DFT results

formula, symmetry, theory, result
PbZnIn2Br6, R-3, r²SCAN+rVV10, unit-cell volume (hexagonal axes) 957.6 Å³; number of atoms in the cell 30; volume per atom 31.92 Å³
CaPd5, P6/mmm, DFT-LDA, unit-cell volume (6 atoms) 101.8 Å³; volume per atom 16.97 Å³
Ta6Nb3Hg3N4, P-31m, DFT (PBEsol), unit-cell volume (32 atoms) 472.3 Å³; volume per atom 14.76 Å³
Au3AsS4, I-42m, PET-OMAD-S (machine-learned potential), unit-cell volume (16 atoms) 346.3 Å³
Sc2S, P4/nmm, r2SCAN meta-GGA, unit-cell volume (6 atoms) 123.7 Å³
Ni, Fm-3m, CHGNet 0.3.0 (machine-learned potential), unit-cell volume 43.00 Å³; number of atoms in the cell 4
ZrTi5NbBi, Amm2, PET-OMat-S (machine-learned potential), unit-cell volume 303.3 Å³; number of atoms in the cell 16; volume per atom 18.96 Å³
InAl11Sb12, Pmn2_1, r²SCAN+rVV10, unit-cell volume (48 atoms) 1421 Å³; volume per atom 29.60 Å³